DFT results

YPt2GeSi (space group P4/nmm) by DFT-r2SCAN -> η_Q(Si) 0.00